Calculated properties

SrLaZn$_2$ in P4/mmm
functional: r2SCAN
absorption of a small sphere in water (400 to 700 nm): 29 μm²/μm³
absorption of a small sphere in water (700 to 1350 nm): 6.0 μm²/μm³

Sc$_3$Pd$_5$Ag in P6$_3$/mcm
functional: r2SCAN
absorption of a small sphere in water (400 to 700 nm): 16 μm²/μm³
absorption of a small sphere in water (700 to 1350 nm): 9.4 μm²/μm³

Ti$_6$Ru$_5$Ir in Immm
functional: r2SCAN
absorption of a small sphere in water (400 to 700 nm): 6.6 μm²/μm³
absorption of a small sphere in water (700 to 1350 nm): 3.1 μm²/μm³

Sn4Sb3 in R-3m
functional: r²SCAN+rVV10
absorption of a small sphere in water (400 to 700 nm): 5.5 μm²/μm³
absorption of a small sphere in water (700 to 1350 nm): 1.4 μm²/μm³

Sr$_2$Pt$_4$Zn$_5$ in Fmmm
functional: r2SCAN
absorption of a small sphere in water (400 to 700 nm): 23 μm²/μm³
absorption of a small sphere in water (700 to 1350 nm): 4.5 μm²/μm³

Y2Cu4GaGe3 in P-4m2
functional: r2SCAN
absorption of a small sphere in water (400 to 700 nm): 16 μm²/μm³
absorption of a small sphere in water (700 to 1350 nm): 7.5 μm²/μm³

YbC$_6$ in P6$_3$/mmc
functional: r2SCAN
absorption of a small sphere in water (400 to 700 nm): 54 μm²/μm³
absorption of a small sphere in water (700 to 1350 nm): 7.8 μm²/μm³

CaMg$_2$Pd$_2$Sn$_2$ in R$\bar{3}$m
functional: r2SCAN
absorption of a small sphere in water (400 to 700 nm): 28 μm²/μm³
absorption of a small sphere in water (700 to 1350 nm): 5.8 μm²/μm³

Hf2ZrAg in P4/mmm
functional: r2SCAN
absorption of a small sphere in water (400 to 700 nm): 15 μm²/μm³
absorption of a small sphere in water (700 to 1350 nm): 4.3 μm²/μm³

La$_8$IrGa$_2$ in C2/m
functional: r2SCAN
absorption of a small sphere in water (400 to 700 nm): 15 μm²/μm³
absorption of a small sphere in water (700 to 1350 nm): 4.0 μm²/μm³

LaMg2Zn2Sn2 in R-3m
functional: r2SCAN
absorption of a small sphere in water (400 to 700 nm): 9.7 μm²/μm³
absorption of a small sphere in water (700 to 1350 nm): 4.3 μm²/μm³

Pd$_{12}$Cu$_3$Sn in P4/mmm
functional: r2SCAN
absorption of a small sphere in water (400 to 700 nm): 18 μm²/μm³
absorption of a small sphere in water (700 to 1350 nm): 3.7 μm²/μm³

SrMoNiP2 in I-4m2
functional: r2SCAN
absorption of a small sphere in water (400 to 700 nm): 17 μm²/μm³
absorption of a small sphere in water (700 to 1350 nm): 5.8 μm²/μm³

Pt$_5$Sb$_2$ in Cmcm
functional: r2SCAN
absorption of a small sphere in water (400 to 700 nm): 14 μm²/μm³
absorption of a small sphere in water (700 to 1350 nm): 4.2 μm²/μm³

Cu$_2$Au$_4$ZnIn in R$\bar{3}$m
functional: r2SCAN
absorption of a small sphere in water (400 to 700 nm): 23 μm²/μm³
absorption of a small sphere in water (700 to 1350 nm): 0.93 μm²/μm³

Co2FeAl in P4/mmm
functional: r2SCAN
absorption of a small sphere in water (400 to 700 nm): 13 μm²/μm³
absorption of a small sphere in water (700 to 1350 nm): 5.3 μm²/μm³

RuCrO4 in No. 109
functional: r²SCAN+U
absorption of a small sphere in water (400 to 700 nm): 13 μm²/μm³
absorption of a small sphere in water (700 to 1350 nm): 6.8 μm²/μm³

Y$_2$CuAu$_3$Ga$_4$ in P$\bar{4}$m2
functional: r2SCAN
absorption of a small sphere in water (400 to 700 nm): 21 μm²/μm³
absorption of a small sphere in water (700 to 1350 nm): 5.7 μm²/μm³

Mg$_2$PdGa$_8$ in P4/mmm
functional: r2SCAN
absorption of a small sphere in water (400 to 700 nm): 6.4 μm²/μm³
absorption of a small sphere in water (700 to 1350 nm): 1.7 μm²/μm³

Rh2NiGe in Fmmm
functional: r2SCAN
absorption of a small sphere in water (400 to 700 nm): 12 μm²/μm³
absorption of a small sphere in water (700 to 1350 nm): 3.8 μm²/μm³

Zr$_3$Ir$_4$ in R$\bar{3}$
functional: r2SCAN
absorption of a small sphere in water (400 to 700 nm): 11 μm²/μm³
absorption of a small sphere in water (700 to 1350 nm): 4.1 μm²/μm³

BaSrPt2Ga2 in P-3m1
functional: r2SCAN
absorption of a small sphere in water (400 to 700 nm): 28 μm²/μm³
absorption of a small sphere in water (700 to 1350 nm): 11 μm²/μm³

Ca$_2$MgIr$_3$Ga$_4$ in P$\bar{4}$m2
functional: r2SCAN
absorption of a small sphere in water (400 to 700 nm): 20 μm²/μm³
absorption of a small sphere in water (700 to 1350 nm): 4.6 μm²/μm³

LaMg2Zn2In2 in R-3m
functional: r2SCAN
absorption of a small sphere in water (400 to 700 nm): 13 μm²/μm³
absorption of a small sphere in water (700 to 1350 nm): 4.4 μm²/μm³